Simulation summary

At the r2SCAN level, MgSiN2 [R3m] shows a cell volume V (hexagonal axes, 12 atoms) of 129.6 Å³ and a volume per atom of 10.80 Å³.

At the r2SCAN+rVV10 level, Cs3Ce2PuTe6 [C2/m] shows a unit cell volume of 1000 Å³ and a number of atoms in the cell of 24.

At the r2SCAN+rVV10 level, MoNS [R-3m] shows a unit cell volume (hexagonal axes) of 264.6 Å³ and a number of formula units Z of 6.

According to r2SCAN, Sc2Zr10Ga4C7I [R-3m] has a conventional cell volume (hexagonal axes) of 1198 Å³, a number of formula units Z of 3 and a volume per atom of 16.64 Å³.